DFT results

Within r2SCAN, Y2PdPt3Al2 (P3m1) is found to have an energy above the convex hull of 15 meV atom⁻¹, an atomization energy per atom of 5.77 eV per atom, a Fermi-level density of states of 0.49 per eV per atom, a bare Sommerfeld coefficient of 9.28 mJ/(mol K²), a ρ of 10.27 g/cm³ and a formation energy with SOC of -1.180 eV per atom.
Within r2SCAN, Ta$_2$Eu$_3$N$_6$ (I4/mmm, no. 139) is found to have an energy above the convex hull of 0.0 meV atom⁻¹, an atomization energy per atom of 6.07 eV per atom, a Fermi-level density of states of 0.71 per eV per atom, a bare Sommerfeld coefficient of 18.4 mJ/(mol K²), a ρ of 9.39 g/cm³ and a formation energy with SOC of -1.430 eV per atom.